[PBEsol] Sr2Sn in Fm-3m: direction-averaged hole mass mh (harmonic mean) = 0.445 mₑ, shear modulus (VRH average) = 16.25 GPa, E_Hill = 40.54 GPa, elastic stiffness c11 = 54.80 GPa, elastic stiffness c12 = 12.71 GPa
[r2SCAN+D3(BJ)] C8H6Te2 in P21/c (remark: doubtful): direction-averaged hole mass mh (harmonic mean) = 1.451 mₑ